| crystal | space group | method | result |
|---|---|---|---|
| Mo3FeRh6 | #11 | r2SCAN meta-GGA | E above hull 53 meV per atom; crystal binding energy relative to isolated atoms 5.61 eV per atom; electronic DOS g(E_F) 0.77 per eV per atom; band value of the electronic specific heat coefficient 18.1 mJ/(mol K²); density ρ 11.39 g/cm³ |
| Mg7Pt2Au2 | #44 | r2SCAN meta-GGA | E above hull 14 meV per atom; crystal binding energy relative to isolated atoms 3.39 eV per atom; electronic DOS g(E_F) 0.30 per eV per atom; band value of the electronic specific heat coefficient 7.8 mJ/(mol K²); density ρ 7.93 g/cm³; formation energy E_f calculated with spin–orbit coupling (SOC) -0.631 eV per atom |
| Zr3Te4 | #176 | r2SCAN+rVV10 | E above hull 1 meV per atom; crystal binding energy relative to isolated atoms 5.07 eV per atom; electronic DOS g(E_F) 0.29 per eV per atom; band value of the electronic specific heat coefficient 4.76 mJ/(mol K²); density ρ 6.19 g/cm³; formation energy E_f calculated with spin–orbit coupling (SOC) -1.069 eV per atom |
| MgTi2Co2Ir2Al | #115 | r2SCAN meta-GGA | E above hull 17 meV per atom; crystal binding energy relative to isolated atoms 5.51 eV per atom; electronic DOS g(E_F) 0.28 per eV per atom; band value of the electronic specific heat coefficient 5.36 mJ/(mol K²); density ρ 9.84 g/cm³; formation energy E_f calculated with spin–orbit coupling (SOC) -0.708 eV per atom |